formula & space group & case & theory & remark & result \\
\hline
vanadium hafnium sulfide VHfS4 & P-6m2 & - & HSE06+D3(BJ) & - & lowest Γ-point phonon frequency excluding acoustic modes (imaginary reported as negative) 32.48 cm⁻¹ \\
gallium aluminum nitride GaAl7N8 & Cmmm & -1% (001) biaxial strain & DFT-HSE06 & - & calculated energy gap 4.99 eV \\
chalcopyrite-type NaPN2 & - & p-type conduction & HSE06 + SOC & - & peak τ-scaled power factor σS²/τ at 300 K 51 ×10¹⁰ W/(m K² s); peak τ-scaled power factor σS²/τ at 600 K 65 ×10¹⁰ W/(m K² s); peak τ-scaled power factor σS²/τ at 900 K 61 ×10¹⁰ W/(m K² s) \\
CeYSb2 & R-3m & - & DFT-r2SCAN & - & crystal density 6.13 g/cm³; energy relative to competing phases 2 meV atom⁻¹; cohesive energy (E_coh) 4.70 eV per atom \\
Bi6AsO12 & R-3 & - & DFT-r2SCAN & - & mean Bader effective charge QB of Bi 1.99 e; mean Bader effective charge QB of As 2.81 e; mean Bader effective charge QB of O -1.23 e \\
Hf2SeTe3 & P-3m1 & - & DFT-PBEsol & doubtful: it includes the strain energy of another functional's geometry & ΔEf -0.93 eV per atom \\
Na2MoO3(SeO3) & P213 & - & DFT-r2SCAN & - & conduction-band effective mass 11.00 m₀ \\
AgAu & Pm-3m & 1 + 1 superlattice & DFT-PBEsol & - & near-Fermi-level density of states (DOS, window half-width ≈ 0.4 eV) 0.281 states/eV per atom \\